AlMgBaLiSiN$_4$ (I$\bar{4}$) was studied in PBEsol, at the ground state's structure, where its estimated depth of Ce³⁺'s 5d level below the conduction band equals -0.01 eV.

YLaI$_3$Br$_3$ (R3) was studied in PBEsol, at the ground state's structure, where its estimated depth of Ce³⁺'s 5d level below the conduction band equals 0.91 eV.